Computed values

## Zr2WHf2C5 (R-3m)
DFT-PBEsol results
cell volume V (hexagonal axes, Z = 6): 716.1 Å³